Simulation summary

When Mn_{i} in B4C in Cm is calculated with r2SCAN, against HSE06's band edges, the defect's donor level, below the conduction-band bottom is 1.97 eV, the defect's acceptor level, above the valence-band top is 2.84 eV and the defect's deepest level, from the nearer band edge is 1.83 eV.